Task: estimate the r²SCAN0 result for orthorhombic SnGe<sub>3</sub>O<sub>8</sub> [Immm].
Answer: unit-cell volume (24 atoms) 233.7 Å³

Q: What does vdW-DF give for Ba2SrHfTi2O9 [Cmmm]?
A: The unit cell volume (Z = 2) is 414.5 Å³.

Q: What does RPBE give for tetragonal Sr<sub>2</sub>SnTiO<sub>6</sub> [P4/mmm]?
A: The unit-cell volume (10 atoms) is 134.8 Å³.

Task: estimate the r2SCAN result for MnCo3Ni3B3 [P63mc].
Answer: unit cell volume (Z = 2) 186.6 Å³

Q: What does r²SCAN+rVV10 give for Pt3Nb2S8 [P-3m1]?
A: The conventional cell volume (Z = 1) is 321.2 Å³.

Task: estimate the PBE+D3(BJ) result for orthorhombic B<sub>4</sub>N<sub>3</sub>Sb [Imm2].
Answer: unit cell volume 215.0 Å³ and number of formula units Z 2

Task: estimate the rev-vdW-DF2 result for orthorhombic arsenic trihydride [Ama2] (remark: doubtful).
Answer: unit-cell volume 248.6 Å³, number of atoms in the cell 16 and volume per atom 15.54 Å³

Q: What does PBE give for monoclinic potassium hexachloropalladate(IV) [P2<sub>1</sub>/c]?
A: The volume of the conventional unit cell (18 atoms) is 502.0 Å³.

Task: estimate the PBEsol result for rock-salt LiCl [Fm-3m].
Answer: unit-cell volume (Z = 4) 129.6 Å³

Task: estimate the PBE result for rhombohedral Fe<sub>3</sub>CdSn [R3m].
Answer: unit cell volume (hexagonal axes) 483.7 Å³ and number of atoms in the cell 30

Task: estimate the r2SCAN result for K2ZrTe3 [P21/c].
Answer: cell volume V 889.4 Å³, number of formula units Z 4 and volume per atom 37.06 Å³

Q: What does r2SCAN give for tetragonal Ta<sub>4</sub>Mn<sub>5</sub>CoAl<sub>2</sub> [P-4m2]?
A: The volume of the conventional unit cell is 163.4 Å³ and the number of formula units Z is 1.

Task: estimate the r²SCAN+U result for Na2Ni3O6(O2) [P-1].
Answer: unit cell volume 164.3 Å³, number of formula units Z 1 and volume per atom 12.64 Å³

Task: estimate the r2SCAN result for CsK2I3 [I4/mmm].
Answer: conventional cell volume (12 atoms) 601.7 Å³

Task: estimate the r2SCAN result for tetragonal WRh<sub>4</sub> [I4/m].
Answer: cell volume V 140.6 Å³ and number of atoms in the cell 10

Q: What does Stillinger-Weber (force field) give for rhombohedral Zn<sub>5</sub>S<sub>2</sub>Se<sub>2</sub>Te [R3m]?
A: The unit cell volume (hexagonal axes) is 687.1 Å³ and the number of atoms in the cell is 30.

Task: estimate the PBEsol result for orthorhombic zinc [Cmcm].
Answer: unit-cell volume (4 atoms) 57.11 Å³

Task: estimate the HSE06+D3 result for gallium phosphide.
Answer: conventional cell volume 157.9 Å³, number of atoms in the cell 8 and volume per atom 19.74 Å³

Q: What does r²SCAN+rVV10 give for monoclinic NaCuBe<sub>2</sub>O<sub>4</sub> [C2/m]?
A: The cell volume V is 159.2 Å³ and the number of atoms in the cell is 16.

Task: estimate the r²SCAN+rVV10 result for Pb3MgO [Pm-3m].
Answer: unit cell volume (5 atoms) 123.3 Å³

Task: estimate the PBEsol result for Mg2CoB6 [Pmma].
Answer: cell volume 155.2 Å³ and number of formula units Z 2

Task: estimate the r²SCAN+rVV10 result for trigonal Cu<sub>3</sub>P<sub>2</sub>S<sub>8</sub> [P-3m1].
Answer: conventional cell volume (13 atoms) 272.0 Å³

Q: What does LAK give for tetragonal zirconium dioxide?
A: The volume of the conventional unit cell is 69.95 Å³, the number of atoms in the cell is 6 and the volume per atom is 11.66 Å³.

Q: What does rMS-RPBEl give for orthorhombic Pb<sub>3</sub>YTe<sub>4</sub> [Cmmm]?
A: The conventional cell volume is 547.4 Å³ and the number of atoms in the cell is 16.

Q: What does r2SCAN give for MgZn3O4 [P63mc]?
A: The volume of the conventional unit cell is 189.0 Å³ and the number of formula units Z is 2.

Task: estimate the r²SCAN+U result for BiZn23Fe3O30 [Cm].
Answer: unit cell volume 1342 Å³ and number of atoms in the cell 114

Task: estimate the r2SCAN result for tetragonal TiV<sub>3</sub>Cr<sub>8</sub> [P-4m2].
Answer: volume of the conventional unit cell 149.6 Å³ and number of formula units Z 1

Task: estimate the vdW-DF-cx result for MoIr2Zn [P4/mmm].
Answer: cell volume (4 atoms) 56.32 Å³

Task: estimate the r2SCAN result for ZrPtSi [P63mc].
Answer: volume of the unit cell (6 atoms) 103.2 Å³

Q: What does PET-OMat-S (machine-learned potential) give for GeSi2 [C2/m]?
A: The volume of the conventional unit cell (24 atoms) is 513.4 Å³.

Q: What does MS-B86bl give for tetragonal Pb<sub>3</sub>HgS<sub>4</sub> [P4/mmm]?
A: The volume of the conventional unit cell (Z = 1) is 205.8 Å³.

Q: What does PBEsol give for Ge2SnSiO8 [P1]?
A: The conventional cell volume (12 atoms) is 205.2 Å³.